Au₂AgSn₃ (P6̄m2) by r²SCAN => volume of the conventional unit cell (Z = 2) 276.1 Å³
tungsten(IV) selenide (P4₂/mnm) by r²SCAN => conventional cell volume 128.7 Å³, number of formula units Z 2
monoclinic aluminum orthoniobate (C2/m) by r2SCAN+rVV10 => unit-cell volume 280.6 Å³, number of formula units Z 4
Cs2Li3I5 (C2/m) by PET-OMat-S (machine-learned potential) => unit cell volume 811.6 Å³, number of formula units Z 2, volume per atom 40.58 Å³
Mn₃CoIr₂Ge₆ (Cmmm) by MACE-MPA-0 (machine-learned potential) => volume of the conventional unit cell (Z = 2) 373.7 Å³
YNiCuZn (R3m) by r²SCAN => cell volume V (hexagonal axes) 202.7 Å³, number of atoms in the cell 12, volume per atom 16.89 Å³
MgHg₂ZnS₄ (P3m1) by PET-MAD-S 1.6 (machine-learned potential) => cell volume (8 atoms) 188.4 Å³
Hf₂Pt₂GaBi (Cm) by PBEsol => unit cell volume 247.7 Å³, number of formula units Z 2, volume per atom 20.64 Å³
SrBi₂Al₂O₇ (I4/mmm) by r2SCANh => volume of the unit cell 278.9 Å³, number of formula units Z 2
MgNb₂C (R3̄m) by r²SCAN => volume of the unit cell (hexagonal axes, Z = 3) 192.4 Å³
Na₄NiPtP₄ (C2/m) by r²SCAN => unit cell volume 403.0 Å³, number of atoms in the cell 20, volume per atom 20.15 Å³
WRuCu (I4mm) by PBEsol => unit cell volume 81.39 Å³, number of formula units Z 2
Ta₆IrRh (Pm3̄) by PET-OMat-S (machine-learned potential) => conventional cell volume 138.0 Å³, number of formula units Z 1
MoSeF9 (P63) by r2SCAN+U+rVV10 => unit cell volume 316.6 Å³, number of atoms in the cell 22
Cs₂Ni₃P₃ (P6̄m2) by r2SCAN+rVV10 => volume of the conventional unit cell (Z = 2) 356.3 Å³
Sr₁₀(AsO₄)₆(O₂) (P6̄) by r2SCAN+rVV10 => volume of the conventional unit cell (42 atoms) 640.9 Å³
Sc₄In₂GaN₇ (I4mm) by MACE-MPA-0 (machine-learned potential) => unit-cell volume 328.8 Å³, number of atoms in the cell 28
Ba₂Ge (Pnma) by r²SCAN => unit cell volume (12 atoms) 468.5 Å³
CoNi₂Ge₂ (Pnma) by r²SCAN => cell volume (Z = 8) 495.2 Å³, volume per atom 12.38 Å³
atokite (Pd₃Sn) by r²SCAN => unit cell volume (4 atoms) 64.36 Å³
Zr2AgSi (P4/mmm) by PBEsol => cell volume (4 atoms) 71.84 Å³
NaPaXe2Cl6 (Fm-3m) by r2SCAN+rVV10 => volume of the conventional unit cell (40 atoms) 1298 Å³
AuSb₂F₁₂ (P1̄) by r2SCAN+D3(BJ) => volume of the conventional unit cell (Z = 1) 211.1 Å³
In3PAs2 (C222) by MACE-MPA-0 (machine-learned potential) => unit cell volume (24 atoms) 686.1 Å³, volume per atom 28.59 Å³
SnSi₂CGe₂ (I4̄m2) by PBEsol => volume of the conventional unit cell (12 atoms) 227.1 Å³, volume per atom 18.93 Å³
Nb₄Cr₃ (P6/mmm) by HSE06 => unit-cell volume (7 atoms) 106.3 Å³
AlB2-type VB2 (P6/mmm) by PBE => volume of the conventional unit cell 23.54 Å³, number of formula units Z 1, volume per atom 7.847 Å³
MnFe₈Ni₃ (Pmmm) by PBEsol => cell volume (12 atoms) 133.6 Å³
CaNi₂Al₄Si₃ (P3̄m1) by r²SCAN => conventional cell volume (Z = 1) 167.5 Å³
LiRuGe (P4/nmm) by PBEsol => unit-cell volume (Z = 2) 96.30 Å³
Sc₅SiTe₅ (C2/m) by MACE-MPA-0 (machine-learned potential) => unit cell volume 589.7 Å³, number of atoms in the cell 22
MgZnS₂ (Pnma) by HSE06 => volume of the conventional unit cell 322.8 Å³, number of formula units Z 4